DFT results

formula	space group	system	functional	remark	result
NiCuAl2	No. 225	(110) facet, thickness t = 10.3 Å	OFR2	doubtful	density of states within about 0.2 eV of the Fermi energy 0.343 states/eV per atom
Cu2In3Sb2	No. 12	-	optPBE-vdW	-	density of states within about 0.2 eV of the Fermi energy 0.385 states/eV per atom
Co2Zn2Si	No. 164	-	WC	-	density of states within about 0.2 eV of the Fermi energy 0.582 states/eV per atom
Mg2RuGa	No. 194	-	r²SCAN	-	density of states within about 0.2 eV of the Fermi energy 0.500 states/eV per atom
W2Al	-	(11-20) film, about 13 Å thick ({110} on the underlying cubic axes), with Cu for the outermost Al	r²SCAN	-	density of states within about 0.2 eV of the Fermi energy 0.666 states/eV per atom
ZrNi2As2	No. 164	-	GGA-PBEsol	-	density of states within about 0.2 eV of the Fermi energy 0.660 states/eV per atom; elastic constant C11 233.8 GPa; elastic constant C12 110.8 GPa; elastic constant C13 118.2 GPa; elastic constant C33 205.0 GPa; elastic constant C44 -4.98 GPa
MgPd5Al4	P4/mmm	-3% biaxial strain in the (100) plane	rev-vdW-DF2	-	density of states within about 0.2 eV of the Fermi energy 0.343 states/eV per atom
Ru3Ni2Cu	No. 156	-	LDA (VWN)	-	density of states within about 0.2 eV of the Fermi energy 1.070 states/eV per atom
CuCo5	Cmmm	+2.25% biaxial strain in the (100) plane, other dimensions held	LDA	-	density of states within about 0.2 eV of the Fermi energy 1.176 states/eV per atom; spin polarisation near the Fermi level -70.67 %; largest single-site spin moment (m_max) 1.665 Bohr magnetons
Tl2SbBi	No. 122	-	AM05	-	density of states within about 0.2 eV of the Fermi energy 0.192 states/eV per atom
Pb3CdSe4	No. 123	uniaxial strain ε = -4.5% along [110]	GGA-PBEsol	-	density of states within about 0.2 eV of the Fermi energy 0.061 states/eV per atom; E(ε) − E(0) 26.82 meV atom⁻¹; uniaxial stress (+ tensile, − compressive) -7.551 GPa
LaAg4In	No. 65	-	LDA	-	density of states within about 0.2 eV of the Fermi energy 0.497 states/eV per atom